Formula; Space group; Method; Result
TbAs3Te6; P21/m; r2SCAN+rVV10; "unit cell volume 600.2 Å³; number of formula units Z 2; volume per atom 30.01 Å³"
fluorite-type TbO2; -; GGA-PBE; "cell volume V 152.0 Å³; number of atoms in the cell 12"
Ni3Fe2Te2O12; R3; r²SCAN; unit cell volume (hexagonal axes, Z = 3) 595.1 Å³
BaFeF4; Cmc21; PBE+U; unit cell volume (Z = 4) 385.9 Å³
CrNi2Ir; P4/mmm; r²SCAN; "unit cell volume 47.92 Å³; number of formula units Z 1; volume per atom 11.98 Å³"
Ag2ZnSiTe4; I-4; HSE06+D3; "unit cell volume 455.2 Å³; number of formula units Z 2; volume per atom 28.45 Å³"
V3Mo2Al; P4/mmm; SevenNet-l3i5 (machine-learned potential); "unit cell volume (6 atoms) 87.73 Å³; volume per atom 14.62 Å³"
VRh; Cmmm; HSE; "volume of the unit cell 105.8 Å³; number of formula units Z 4"
Na4H3F; Pm-3m; PET-OMAD-S (machine-learned potential); "unit cell volume 106.9 Å³; number of atoms in the cell 8; volume per atom 13.36 Å³"
Heusler TiNi2Ga; Fm-3m; DFT-LDA; unit cell volume (Z = 4) 190.1 Å³
Pd7Se4; P-43m; HSE; "volume of the conventional unit cell 203.8 Å³; number of formula units Z 1"
Ba3SrRhAu; Pmm2; GGA-PBEsol; conventional cell volume (6 atoms) 216.0 Å³
In2GaAl3Sb6; P-4m2; PET-OMAD-S+D3(BJ) (machine-learned potential); "cell volume V 356.2 Å³; number of formula units Z 1; volume per atom 29.68 Å³"
In2B2N3As; P-6m2; DFT-LDA; "cell volume V (Z = 1) 102.8 Å³; volume per atom 12.85 Å³"
V2Pd9Sb; P4/mmm; r²SCAN; unit cell volume (12 atoms) 181.9 Å³
RbGd2CuS4; Cmcm; r²SCAN; "cell volume 766.7 Å³; number of atoms in the cell 32"